Calculated properties

crystal; space group; functional; result
Cd5OS4; No. 119; DFT-r2SCAN; "unit-cell volume (Z = 2) 463.0 Å³; volume per atom 23.15 Å³"
AgInCl4; C2/m; DFT (LDA); "volume of the conventional unit cell (12 atoms) 275.7 Å³; volume per atom 22.98 Å³"
Ta4Mo; No. 166; DFT-PBEsol; "volume of the unit cell (hexagonal axes) 256.5 Å³; number of formula units Z 3"
BiRuSe; No. 14; DFT-r2SCAN; "volume of the unit cell 254.5 Å³; number of formula units Z 4"
TaRu2Co; Pmm2; SevenNet-l3i5 (machine-learned potential); unit cell volume (Z = 2) 112.7 Å³
Cs2Ni5Al2O6(AsO4)2; No. 2; r2SCAN+U+rVV10; "unit cell volume 324.8 Å³; number of formula units Z 1"
YTe; P-6m2; DFT-r2SCAN; "volume of the unit cell 59.27 Å³; number of atoms in the cell 2"
HfNb7N8; Pmmm; vdW-DF-C09; "unit cell volume 171.8 Å³; number of formula units Z 1"